{"formula": "AlGaPSb", "sg": "No. 115", "xc": "r²SCAN", "formation energy [eV/atom]": -0.4}
{"formula": "PaCl5 (protactinium(V) chloride)", "sg": "No. 15", "xc": "r²SCAN+rVV10", "bandgap pressure coefficient αP [meV/GPa]": -65.4, "computed V(dE_g/dV) [eV]": 0.69, "computed volume deformation potential of the minimum direct band gap [eV]": 0.44, "B [GPa]": 10.5}